Computed values

- BaPb2V6O18 (C2): MACE-MPA-0 (machine-learned potential) (remark: doubtful: the cell and its end members may not have kept one structure) mixing enthalpy with respect to C222 BaV₂O₆ and C222 PbV₂O₆ -2.363 meV atom⁻¹